Simulation summary

## Sc$_{3}$Ga$_{4}$O$_{10}$ (R$\bar{3}$m)
r²SCAN results
cell volume (hexagonal axes): 588.5 Å³
number of formula units Z: 3

## W2Mo2Si7Ge (I4mm)
HSEsol results
cell volume: 319.0 Å³
number of atoms in the cell: 24

## TiWAl$_{3}$Sn (Fdd2)
PET-OMAD-S (machine-learned potential) results
cell volume: 925.0 Å³
number of formula units Z: 8
volume per atom: 19.27 Å³

## LuGeS (P4/nmm)
PBEsol results
cell volume: 114.3 Å³
number of formula units Z: 2

## MgZn$_{3}$S$_{2}$Se$_{2}$ (R3m)
HSE06 results
cell volume (hexagonal axes): 533.8 Å³
number of formula units Z: 3

## SnCd$_{2}$Te$_{3}$ (I4/mmm)
PBE results
cell volume (Z = 2): 356.4 Å³

## HfTiMnC (P4mm)
r²SCAN results
cell volume (8 atoms): 112.7 Å³

## Na$_{4}$FeO$_{4}$ (P$\bar{1}$)
r2SCAN+U results
cell volume (Z = 2): 237.8 Å³

## RhAgCuAl (F$\bar{4}$3m)
MS2 results
cell volume (16 atoms): 222.9 Å³

## Sn2SeO3 (R-3m)
SevenNet-l3i5 (machine-learned potential) results
cell volume (hexagonal axes, 36 atoms): 630.3 Å³

## Sr$_{4}$SO$_{3}$ (P$\bar{4}$3m)
MS-B86bl results
cell volume: 205.4 Å³
number of atoms in the cell: 8
volume per atom: 25.68 Å³

## RhIrCuGe (F-43m)
r²SCAN results
cell volume (Z = 4): 211.0 Å³

## YSF (P-3m1)
r²SCAN results
cell volume (12 atoms): 234.1 Å³

## Ga$_{3}$BN$_{2}$P$_{2}$ (P3m1)
PBEsol results
cell volume (Z = 1): 108.1 Å³
volume per atom: 13.52 Å³

## BaAu2SnTe2Se2 (C2)
HSE06 results
cell volume (16 atoms): 530.3 Å³

## Cs2K2ZnBi2 (R-3m)
HSE06 results
cell volume (hexagonal axes): 1065 Å³
number of formula units Z: 3